DFT results

monoclinic Cs4(HSeO4)2(H3AsO4)(SeO4) (P2_1) was studied in r2SCAN, where its average Bader charge of Cs equals 0.92 e, its average Bader charge of H equals 0.65 e, its average Bader charge of As equals 2.82 e, its average Bader charge of Se equals 2.93 e and its average Bader charge of O equals -1.16 e.